Formula, Space group, Theory, Net moment [μB/atom]
Ti4V4Re2O25, "P-1, triclinic", r2SCAN+rVV10, 0.00